Calculated properties

Formula, Space group, Theory, Result
Na₅H₇S₄O₁₈, "P-1, No. 2", DFT-r2SCAN, mean Bader charge on sodium atoms 0.91 e; mean Bader charge on hydrogen atoms 0.64 e; mean Bader charge on sulfur atoms 4.06 e; mean Bader charge on oxygen atoms -1.40 e
MgCa₂Sr₂, "I4/mmm, No. 139", DFT-r2SCAN, mean Bader charge on strontium atoms 1.03 e; mean Bader charge on calcium atoms -0.26 e; mean Bader charge on magnesium atoms -1.55 e
BiCaBa₂O₆, "Fm-3m, No. 225", DFT-r2SCAN, mean Bader charge on barium atoms 1.61 e; mean Bader charge on calcium atoms 1.57 e; mean Bader charge on bismuth atoms 2.62 e; mean Bader charge on oxygen atoms -1.23 e
Pt₄NiTa, "Cmmm, No. 65", DFT-r2SCAN, mean Bader charge on tantalum atoms 1.84 e; mean Bader charge on nickel atoms 0.11 e; mean Bader charge on platinum atoms -0.49 e
AgK₂GeBr₅, "Cmc2₁, No. 36", r2SCAN+rVV10, mean Bader charge on potassium atoms 0.85 e; mean Bader charge on silver atoms 0.44 e; mean Bader charge on germanium atoms 1.01 e; mean Bader charge on bromine atoms -0.63 e
NaTaAs₂O₈, "C2/m, No. 12", DFT-r2SCAN, mean Bader charge on sodium atoms 0.91 e; mean Bader charge on tantalum atoms 3.12 e; mean Bader charge on arsenic atoms 2.86 e; mean Bader charge on oxygen atoms -1.22 e
Ni₂LaSrAs₂, "P-3m1, No. 164", DFT-r2SCAN, mean Bader charge on strontium atoms 1.40 e; mean Bader charge on lanthanum atoms 1.57 e; mean Bader charge on nickel atoms -0.34 e; mean Bader charge on arsenic atoms -1.15 e
Sn₂SrBa, "Amm2, No. 38", DFT-r2SCAN, mean Bader charge on barium atoms 1.16 e; mean Bader charge on strontium atoms 1.35 e; mean Bader charge on tin atoms -1.26 e